First-principles data

- YNbB$_{4}$ in P6/mmm: DFT-PBEsol phonon-limited resistivity at 300 K along the best direction 6.37 μΩ cm, ratio of the highest to the lowest resistivity by direction 2.14, phonon-limited resistivity at 77 K by Ziman's formula 0.41 μΩ cm, rise of the phonon-limited resistivity with temperature at 300 K 0.519 % per K, Drude lifetime of the electrons at 300 K 32.1 fs, plasma energy in PBEsol 4.43 eV
- RhIrAl$_{2}$ in P4/mmm, with the lattice vectors of RhNiAl$_{2}$: DFT (r2SCAN) phonon-limited resistivity at 300 K 4.9 μΩ cm
- VNiSb in P6$_{3}$/mmc, spin-paired calculation: DFT (r2SCAN) formation energy -0.07 eV/atom
- PbCl$_{2}$ (lead dichloride) in Fm$\bar{3}$m: an optimally tuned hybrid (PBE-based) tuned share of exact exchange at short range 35.7 %, spread of the Wannier function that it's tuned on 2.82 Å²
- WNBr$_{3}$ in P$\bar{1}$: r2SCAN+rVV10 shear modulus 8 GPa, Young's modulus 20 GPa
- ZrTi$_{2}$S$_{6}$ in P2$_{1}$/m: derived from perturbation theory for the dielectric response (r2SCAN) largest principal refractive index 3.89, largest principal Born charge of Zr 8.92 e
- KNbBr$_{6}$ in Cm: r2SCAN+rVV10 density 3.78 g/cm³, energy above competing phases 14 meV/atom, cohesive energy 3.32 eV/atom
- Zr$_{4}$Os$_{5}$Si$_{3}$ in Amm2: DFT-PBE density 11.90 g/cm³, energy above competing phases 203 meV/atom, cohesive energy 7.24 eV/atom, states at Fermi level 1.12 per eV per atom